Calculated properties

r2SCAN + spin-orbit coupling run on ZnAlPS in R3m, No. 160 finished: spin splitting of the valence band = 0.00 meV, spin splitting ΔCB = 0.00 meV